{"formula": "Hg0.125Cd0.5625Mg0.3125Se0.25Te0.75–Mg0.9375Hg0.0625Te heterointerface, coherently strained to (001)-oriented CdTe", "xc": "HSE06 + spin-orbit coupling", "conduction-band edge of the second layer above that of the first layer [eV]": 1.06, "valence-band edge of the first layer above that of the second layer [eV]": 0.376, "calculated bandgap of the first layer [eV]": 1.25, "calculated bandgap of the second layer [eV]": 2.68}